At the r2SCAN+U and HSE06 level, Mn2FeF6 (P4_2/mnm, tetragonal) shows a strongest IR peak position of 379 1/cm, an absolute infrared intensity of the most intense band of 951 km/mol, a total infrared intensity of 2236 km/mol and a highest polar LO phonon frequency of 511 1/cm.